Simulation summary

When electrons in GeAs2Te4 in R-3m is calculated with HSE06+SOC, the 900 K Seebeck coefficient when doped to 1e+20 carriers per cubic centimeter is -252 μV/K and the 900 K Seebeck coefficient when doped to 1e+21 carriers per cubic centimeter is -136 μV/K. We ran r2SCAN+SOC on free carriers (electrons) in kesterite-type CZGS (remark: The undoped crystal's own electrons and holes change the coefficient by 10 μV/K or more up to 10¹⁸ per cm³ at 900 K, and the second set's often at heavier doping and lower temperature too. Those values hang on the gap, and on giving electrons and holes the same relaxation time. r2SCAN usually makes a gap too narrow. HSE06 gives these bands a gap of 1.91 eV) and found that its 900 K Seebeck coefficient when doped to 1e+18 carriers per cubic centimeter is -555 μV/K, its 900 K Seebeck coefficient when doped to 1e+19 carriers per cubic centimeter is -382 μV/K, its 900 K Seebeck coefficient when doped to 1e+20 carriers per cubic centimeter is -215 μV/K and its 900 K Seebeck coefficient when doped to 1e+21 carriers per cubic centimeter is -93 μV/K. We ran r2SCAN+SOC on free carriers (electrons) in BaBiO2(NO3) in Cm and found that its 900 K Seebeck coefficient when doped to 1e+18 carriers per cubic centimeter is -754 μV/K, its 900 K Seebeck coefficient when doped to 1e+19 carriers per cubic centimeter is -556 μV/K, its 900 K Seebeck coefficient when doped to 1e+20 carriers per cubic centimeter is -357 μV/K and its 900 K Seebeck coefficient when doped to 1e+21 carriers per cubic centimeter is -155 μV/K. When holes in HgCdTe2 in Pmn21 is calculated with HSE06+SOC, the 900 K Seebeck coefficient when doped to 1e+18 carriers per cubic centimeter is -45 μV/K, the 900 K Seebeck coefficient when doped to 1e+19 carriers per cubic centimeter is 373 μV/K, the 900 K Seebeck coefficient when doped to 1e+20 carriers per cubic centimeter is 216 μV/K and the 900 K Seebeck coefficient when doped to 1e+21 carriers per cubic centimeter is 72 μV/K. When positive charge carriers (holes) in KPt2Se3 in R-3m is calculated with HSE06+SOC, the 900 K Seebeck coefficient when doped to 1e+18 carriers per cubic centimeter is 730 μV/K, the 900 K Seebeck coefficient when doped to 1e+19 carriers per cubic centimeter is 536 μV/K, the 900 K Seebeck coefficient when doped to 1e+20 carriers per cubic centimeter is 339 μV/K and the 900 K Seebeck coefficient when doped to 1e+21 carriers per cubic centimeter is 153 μV/K. When free carriers (electrons) in Ca3Mg2Cu2As4 in P-3m1 is calculated with r2SCAN+SOC (remark: The undoped crystal's own electrons and holes change the coefficient by 10 μV/K or more up to 10¹⁸ per cm³ at 600 K and up to 10¹⁹ at 900 K, and the second set's often at heavier doping and lower temperature too. Those values, of which some even have their sign reversed, hang on the gap, and on giving electrons and holes the same relaxation time. r2SCAN usually makes a gap too narrow. HSE06 gives these bands a gap of 0.87 eV), the 900 K Seebeck coefficient when doped to 1e+18 carriers per cubic centimeter is 59 μV/K, the 900 K Seebeck coefficient when doped to 1e+19 carriers per cubic centimeter is -276 μV/K, the 900 K Seebeck coefficient when doped to 1e+20 carriers per cubic centimeter is -312 μV/K and the 900 K Seebeck coefficient when doped to 1e+21 carriers per cubic centimeter is -152 μV/K. When positive charge carriers (holes) in La2Ti2SiO9 in C2/m is calculated with HSE06+SOC, the 900 K Seebeck coefficient when doped to 1e+18 carriers per cubic centimeter is 792 μV/K, the 900 K Seebeck coefficient when doped to 1e+19 carriers per cubic centimeter is 593 μV/K, the 900 K Seebeck coefficient when doped to 1e+20 carriers per cubic centimeter is 395 μV/K and the 900 K Seebeck coefficient when doped to 1e+21 carriers per cubic centimeter is 203 μV/K. When free carriers (electrons) in magnesium indium selenide (MgIn2Se4) in R-3m is calculated with r2SCAN+SOC (remark: The undoped crystal's own electrons and holes change the coefficient by 10 μV/K or more up to 10¹⁸ per cm³ at 900 K, and the second set's often at heavier doping and lower temperature too. Those values hang on the gap, and on giving electrons and holes the same relaxation time. r2SCAN usually makes a gap too narrow. HSE06 gives these bands a gap of 1.17 eV), the 900 K Seebeck coefficient when doped to 1e+18 carriers per cubic centimeter is -370 μV/K, the 900 K Seebeck coefficient when doped to 1e+19 carriers per cubic centimeter is -206 μV/K and the 900 K Seebeck coefficient when doped to 1e+20 carriers per cubic centimeter is -73 μV/K. We ran HSE06+SOC on free carriers (electrons) in YWN3 in R3c and found that its 900 K Seebeck coefficient when doped to 1e+18 carriers per cubic centimeter is -723 μV/K, its 900 K Seebeck coefficient when doped to 1e+19 carriers per cubic centimeter is -525 μV/K, its 900 K Seebeck coefficient when doped to 1e+20 carriers per cubic centimeter is -327 μV/K and its 900 K Seebeck coefficient when doped to 1e+21 carriers per cubic centimeter is -140 μV/K. When holes in Ba2GeS4 in Pnma is calculated with HSE06+SOC, the 900 K Seebeck coefficient when doped to 1e+18 carriers per cubic centimeter is 735 μV/K, the 900 K Seebeck coefficient when doped to 1e+19 carriers per cubic centimeter is 537 μV/K, the 900 K Seebeck coefficient when doped to 1e+20 carriers per cubic centimeter is 342 μV/K and the 900 K Seebeck coefficient when doped to 1e+21 carriers per cubic centimeter is 162 μV/K. When positive charge carriers (holes) in WMoO6 in Amm2 is calculated with HSE06+SOC, the 900 K Seebeck coefficient when doped to 1e+18 carriers per cubic centimeter is 819 μV/K, the 900 K Seebeck coefficient when doped to 1e+19 carriers per cubic centimeter is 621 μV/K, the 900 K Seebeck coefficient when doped to 1e+20 carriers per cubic centimeter is 422 μV/K and the 900 K Seebeck coefficient when doped to 1e+21 carriers per cubic centimeter is 225 μV/K. When positive charge carriers (holes) in barium calcium tungstate (Ba2CaWO6) in I4/m is calculated with HSE06+SOC, the 900 K Seebeck coefficient when doped to 1e+18 carriers per cubic centimeter is 870 μV/K, the 900 K Seebeck coefficient when doped to 1e+19 carriers per cubic centimeter is 672 μV/K, the 900 K Seebeck coefficient when doped to 1e+20 carriers per cubic centimeter is 473 μV/K and the 900 K Seebeck coefficient when doped to 1e+21 carriers per cubic centimeter is 275 μV/K. When positive charge carriers (holes) in KZn(BH4)Cl2 in P21/m is calculated with r2SCAN+SOC (remark: The holes are so heavy that they may hop rather than move in bands, which the calculation assumes), the 900 K Seebeck coefficient when doped to 1e+18 carriers per cubic centimeter is 791 μV/K, the 900 K Seebeck coefficient when doped to 1e+19 carriers per cubic centimeter is 593 μV/K, the 900 K Seebeck coefficient when doped to 1e+20 carriers per cubic centimeter is 394 μV/K and the 900 K Seebeck coefficient when doped to 1e+21 carriers per cubic centimeter is 195 μV/K. We ran r2SCAN+SOC on holes in NaLiSi2O5·2H2O in C2/c and found that its 900 K Seebeck coefficient when doped to 1e+18 carriers per cubic centimeter is 822 μV/K, its 900 K Seebeck coefficient when doped to 1e+19 carriers per cubic centimeter is 624 μV/K, its 900 K Seebeck coefficient when doped to 1e+20 carriers per cubic centimeter is 425 μV/K and its 900 K Seebeck coefficient when doped to 1e+21 carriers per cubic centimeter is 226 μV/K. We ran r2SCAN+SOC on holes in Mg3Te2Se in Cc and found that its 900 K Seebeck coefficient when doped to 1e+18 carriers per cubic centimeter is 728 μV/K, its 900 K Seebeck coefficient when doped to 1e+19 carriers per cubic centimeter is 530 μV/K, its 900 K Seebeck coefficient when doped to 1e+20 carriers per cubic centimeter is 333 μV/K and its 900 K Seebeck coefficient when doped to 1e+21 carriers per cubic centimeter is 144 μV/K. We ran HSE06+SOC on free carriers (electrons) in BaSr2Ti2O7 in I4/mmm and found that its 900 K Seebeck coefficient when doped to 1e+18 carriers per cubic centimeter is -649 μV/K, its 900 K Seebeck coefficient when doped to 1e+19 carriers per cubic centimeter is -450 μV/K, its 900 K Seebeck coefficient when doped to 1e+20 carriers per cubic centimeter is -254 μV/K and its 900 K Seebeck coefficient when doped to 1e+21 carriers per cubic centimeter is -76 μV/K. When free carriers (electrons) in 2H-silver indium oxide in P63/mmc is calculated with HSE06+SOC, the 900 K Seebeck coefficient when doped to 1e+18 carriers per cubic centimeter is -497 μV/K, the 900 K Seebeck coefficient when doped to 1e+19 carriers per cubic centimeter is -302 μV/K and the 900 K Seebeck coefficient when doped to 1e+20 carriers per cubic centimeter is -130 μV/K. When positive charge carriers (holes) in Y3InC in Pm-3m is calculated with HSE06+SOC, the 900 K Seebeck coefficient when doped to 1e+18 carriers per cubic centimeter is -20 μV/K, the 900 K Seebeck coefficient when doped to 1e+19 carriers per cubic centimeter is -18 μV/K, the 900 K Seebeck coefficient when doped to 1e+20 carriers per cubic centimeter is 7 μV/K and the 900 K Seebeck coefficient when doped to 1e+21 carriers per cubic centimeter is 92 μV/K. We ran r2SCAN+SOC on positive charge carriers (holes) in Zn2SeS in P-4m2 and found that its 900 K Seebeck coefficient when doped to 1e+18 carriers per cubic centimeter is 703 μV/K, its 900 K Seebeck coefficient when doped to 1e+19 carriers per cubic centimeter is 505 μV/K, its 900 K Seebeck coefficient when doped to 1e+20 carriers per cubic centimeter is 313 μV/K and its 900 K Seebeck coefficient when doped to 1e+21 carriers per cubic centimeter is 151 μV/K. We ran HSE06+SOC on free carriers (electrons) in Cs3PtH5 in P4/mbm and found that its 900 K Seebeck coefficient when doped to 1e+18 carriers per cubic centimeter is -680 μV/K, its 900 K Seebeck coefficient when doped to 1e+19 carriers per cubic centimeter is -482 μV/K, its 900 K Seebeck coefficient when doped to 1e+20 carriers per cubic centimeter is -286 μV/K and its 900 K Seebeck coefficient when doped to 1e+21 carriers per cubic centimeter is -105 μV/K. We ran r2SCAN+SOC on positive charge carriers (holes) in WMoS4 in P-6m2 (remark: The undoped crystal's own electrons and holes change the coefficient by 10 μV/K or more up to 10¹⁸ per cm³ at 900 K, and the second set's often at heavier doping and lower temperature too. Those values hang on the gap, and on giving electrons and holes the same relaxation time. r2SCAN usually makes a gap too narrow. HSE06 gives these bands a gap of 1.34 eV) and found that its 900 K Seebeck coefficient when doped to 1e+18 carriers per cubic centimeter is 439 μV/K, its 900 K Seebeck coefficient when doped to 1e+19 carriers per cubic centimeter is 392 μV/K, its 900 K Seebeck coefficient when doped to 1e+20 carriers per cubic centimeter is 204 μV/K and its 900 K Seebeck coefficient when doped to 1e+21 carriers per cubic centimeter is 89 μV/K. We ran r2SCAN+SOC on free carriers (electrons) in BaCaTa2O7 in Immm and found that its 900 K Seebeck coefficient when doped to 1e+18 carriers per cubic centimeter is -634 μV/K, its 900 K Seebeck coefficient when doped to 1e+19 carriers per cubic centimeter is -436 μV/K, its 900 K Seebeck coefficient when doped to 1e+20 carriers per cubic centimeter is -242 μV/K and its 900 K Seebeck coefficient when doped to 1e+21 carriers per cubic centimeter is -69 μV/K. We ran r2SCAN+SOC on positive charge carriers (holes) in Rb4OBr2 in I4/mmm (remark: The undoped crystal's own electrons and holes change the coefficient by 10 μV/K or more up to 10¹⁹ per cm³ at 900 K, and the second set's often at heavier doping and lower temperature too. Those values hang on the gap, and on giving electrons and holes the same relaxation time. r2SCAN usually makes a gap too narrow. HSE06 gives these bands a gap of 1.70 eV) and found that its 900 K Seebeck coefficient when doped to 1e+18 carriers per cubic centimeter is 178 μV/K, its 900 K Seebeck coefficient when doped to 1e+19 carriers per cubic centimeter is 572 μV/K, its 900 K Seebeck coefficient when doped to 1e+20 carriers per cubic centimeter is 389 μV/K and its 900 K Seebeck coefficient when doped to 1e+21 carriers per cubic centimeter is 188 μV/K. We ran r2SCAN+SOC on positive charge carriers (holes) in Sr6TeSe2S3 in C2/m and found that its 900 K Seebeck coefficient when doped to 1e+18 carriers per cubic centimeter is 622 μV/K, its 900 K Seebeck coefficient when doped to 1e+19 carriers per cubic centimeter is 425 μV/K, its 900 K Seebeck coefficient when doped to 1e+20 carriers per cubic centimeter is 233 μV/K and its 900 K Seebeck coefficient when doped to 1e+21 carriers per cubic centimeter is 74 μV/K. We ran HSE06+SOC on electrons in K2MgCl4 in I4/mmm and found that its 900 K Seebeck coefficient when doped to 1e+18 carriers per cubic centimeter is -522 μV/K, its 900 K Seebeck coefficient when doped to 1e+19 carriers per cubic centimeter is -325 μV/K and its 900 K Seebeck coefficient when doped to 1e+20 carriers per cubic centimeter is -146 μV/K. We ran r2SCAN+SOC on free carriers (electrons) in zircon-type yttrium arsenate and found that its 900 K Seebeck coefficient when doped to 1e+18 carriers per cubic centimeter is -547 μV/K, its 900 K Seebeck coefficient when doped to 1e+19 carriers per cubic centimeter is -350 μV/K and its 900 K Seebeck coefficient when doped to 1e+20 carriers per cubic centimeter is -168 μV/K. We ran HSE06+SOC on positive charge carriers (holes) in ZnHfF6 in Fm-3m and found that its 900 K Seebeck coefficient when doped to 1e+18 carriers per cubic centimeter is 838 μV/K, its 900 K Seebeck coefficient when doped to 1e+19 carriers per cubic centimeter is 639 μV/K, its 900 K Seebeck coefficient when doped to 1e+20 carriers per cubic centimeter is 441 μV/K and its 900 K Seebeck coefficient when doped to 1e+21 carriers per cubic centimeter is 244 μV/K. When positive charge carriers (holes) in Au2SnS3 in Cmc21 is calculated with r2SCAN+SOC, the 900 K Seebeck coefficient when doped to 1e+18 carriers per cubic centimeter is 640 μV/K, the 900 K Seebeck coefficient when doped to 1e+19 carriers per cubic centimeter is 446 μV/K, the 900 K Seebeck coefficient when doped to 1e+20 carriers per cubic centimeter is 254 μV/K and the 900 K Seebeck coefficient when doped to 1e+21 carriers per cubic centimeter is 102 μV/K. We ran HSE06+SOC on holes in Ba4YSbO8 in Cmmm (remark: The holes are so heavy that they may hop rather than move in bands, which the calculation assumes) and found that its 900 K Seebeck coefficient when doped to 1e+18 carriers per cubic centimeter is 843 μV/K, its 900 K Seebeck coefficient when doped to 1e+19 carriers per cubic centimeter is 645 μV/K, its 900 K Seebeck coefficient when doped to 1e+20 carriers per cubic centimeter is 447 μV/K and its 900 K Seebeck coefficient when doped to 1e+21 carriers per cubic centimeter is 257 μV/K. We ran r2SCAN+SOC on free carriers (electrons) in BaCa(SO4)2 in P-3m1 and found that its 900 K Seebeck coefficient when doped to 1e+18 carriers per cubic centimeter is -587 μV/K, its 900 K Seebeck coefficient when doped to 1e+19 carriers per cubic centimeter is -389 μV/K, its 900 K Seebeck coefficient when doped to 1e+20 carriers per cubic centimeter is -200 μV/K and its 900 K Seebeck coefficient when doped to 1e+21 carriers per cubic centimeter is -58 μV/K. When holes in GaAl4Sb5 in Imm2 is calculated with HSE06+SOC, the 900 K Seebeck coefficient when doped to 1e+18 carriers per cubic centimeter is 583 μV/K, the 900 K Seebeck coefficient when doped to 1e+19 carriers per cubic centimeter is 386 μV/K, the 900 K Seebeck coefficient when doped to 1e+20 carriers per cubic centimeter is 202 μV/K and the 900 K Seebeck coefficient when doped to 1e+21 carriers per cubic centimeter is 78 μV/K. We ran r2SCAN+SOC on free carriers (electrons) in AgRhS2 in R-3m (remark: The undoped crystal's own electrons and holes change the coefficient by 10 μV/K or more up to 10¹⁸ per cm³ at 900 K, and the second set's often at heavier doping and lower temperature too. Those values hang on the gap, and on giving electrons and holes the same relaxation time. r2SCAN usually makes a gap too narrow. HSE06 gives these bands a gap of 1.64 eV) and found that its 900 K Seebeck coefficient when doped to 1e+18 carriers per cubic centimeter is -448 μV/K, its 900 K Seebeck coefficient when doped to 1e+19 carriers per cubic centimeter is -450 μV/K, its 900 K Seebeck coefficient when doped to 1e+20 carriers per cubic centimeter is -266 μV/K and its 900 K Seebeck coefficient when doped to 1e+21 carriers per cubic centimeter is -112 μV/K.